Simulation summary

We ran r2SCAN meta-GGA on In0.56Ga0.3Zn0.14O1.43 glass (remark: a learned potential made the glass) and found that its static k value is 14.016.
When Se31Ga25As24Ge20 glass is calculated with r2SCAN meta-GGA (remark: a learned potential made the glass), the static k value is 17.440.
When amorphous Ta50Al31Zr19 oxide is calculated with r2SCAN meta-GGA (remark: a learned potential made the glass), the static k value is 18.346.
When Al2O3-SiO2-SrO glass (37.6 mol% SiO2 and 12 mol% SrO, balance Al2O3) is calculated with r2SCAN meta-GGA (remark: a learned potential made the glass), the static k value is 7.870.
When HfO2-La2O3-Al2O3-Ta2O5 glass (18.7 mol% La2O3, 17.3 mol% Al2O3 and 7.9 mol% Ta2O5, balance HfO2) is calculated with r2SCAN meta-GGA (remark: a learned potential made the glass), the static k value is 19.179.
We ran r2SCAN meta-GGA on SiO2-ZnO-CaO-P2O5 glass (14.8 mol% ZnO, 11.6 mol% CaO and 5.8 mol% P2O5, balance SiO2) (remark: a learned potential made the glass) and found that its static k value is 5.647.
We ran r2SCAN meta-GGA on SnO2-ZnO-WO3-SiO2 glass (28 mol% ZnO, 17 mol% WO3 and 9 mol% SiO2, balance SnO2) (remark: a learned potential made the glass) and found that its static k value is 12.219.
We ran r2SCAN meta-GGA on Se40Sb39Ge21 glass (remark: a learned potential made the glass) and found that its static k value is 25.853.